DFT results

rhombohedral AlZnSbTe in R3m, #160, temperature: 900, carriers: electrons, doping: 19 by AMSET, without screening, in r2SCAN with spin-orbit coupling -> Seebeck coefficient with 10¹⁹ electrons per cm³ at 900 K by AMSET -346 μV/K